Calculated properties

Compound	Space group	Theory	Result
trigonal La-Pd-In compound La$_{2}$Pd$_{6}$In	P$\bar{3}$m1	PET-MAD-S 1.6 (machine-learned potential)	volume of the unit cell (9 atoms) 181.2 Å³
cubic O6 Te1 W1	Fm$\bar{3}$m	PBE	volume of the unit cell 455.5 Å³; number of formula units Z 4; volume per atom 14.23 Å³
orthorhombic niobium vanadium rhenium boride NbVRe$_{2}$B$_{4}$	Amm2	PET-OMAD-S (machine-learned potential)	volume of the unit cell 158.5 Å³; number of formula units Z 2; volume per atom 9.909 Å³
rhombohedral Au-Sn compound Au$_{2}$Sn$_{3}$	R$\bar{3}$c	PBEsol	volume of the unit cell (hexagonal axes) 735.1 Å³; number of atoms in the cell 30; volume per atom 24.50 Å³
tetragonal yttrium tantalum oxide YTaO$_{4}$	P$\bar{4}$m2	PBEsol	volume of the unit cell (6 atoms) 67.40 Å³
Ca3YZr2N6	C2/m	PET-MAD-S 1.6 (machine-learned potential)	volume of the unit cell (24 atoms) 331.3 Å³
InGaAl2P4	R3m	PBE	volume of the unit cell (hexagonal axes, 24 atoms) 532.0 Å³
monoclinic ordered Cd$_{0.5}$Mg$_{0.375}$Zn$_{0.125}$S$_{0.25}$Te$_{0.75}$	Cm	PBEsol	volume of the unit cell (32 atoms) 970.9 Å³; volume per atom 30.34 Å³
tetragonal As4 Be1 Ge2 Zn1	I$\bar{4}$	HSE06	volume of the unit cell 339.3 Å³; number of formula units Z 2; volume per atom 21.21 Å³
triclinic Bi2 In2 O1 S5	P1	PBEsol	volume of the unit cell (Z = 1) 229.0 Å³
orthorhombic copper tantalum sulfide Cu$_{2}$Ta$_{3}$S$_{6}$	Cmc2$_{1}$	r2SCAN	volume of the unit cell (Z = 4) 762.1 Å³
hexagonal yttrium bromide YBr$_{3}$	P6$_{3}$/mmc	r2SCAN+D4	volume of the unit cell 578.6 Å³; number of atoms in the cell 8
rhombohedral zinc tin antimonide ZnSn$_{2}$Sb$_{2}$	R$\bar{3}$m	r2SCAN+rVV10	volume of the unit cell (hexagonal axes) 960.3 Å³; number of formula units Z 6
orthorhombic potassium gallium antimonide KGaSb$_{4}$	Pnma	HSE06	volume of the unit cell (24 atoms) 802.6 Å³; volume per atom 33.44 Å³
B2 CoTi	Pm-3m	EAM (force field)	volume of the unit cell (Z = 1) 28.36 Å³
triclinic hafnium gold chloride HfAuCl$_{6}$	P$\bar{1}$	LDA	volume of the unit cell 182.3 Å³; number of atoms in the cell 8